Compound  Space group  Functional  Remark  Result
monoclinic LiAsTeS  P21/m  r2SCAN+D4  -  magnetic moment 0.00 μB per formula unit
trigonal Pr3AsSe2  P-3m1  DFT (r2SCAN)  4f moments left out  magnetic moment per formula unit 0.00 μB
tetragonal TiHg  P4/mmm  DFT (r2SCAN)  -  total spin moment 0.00 μB/formula unit
monoclinic cesium dimolybdate  Cc  r2SCAN+U  -  total spin moment per formula unit 0.00 μB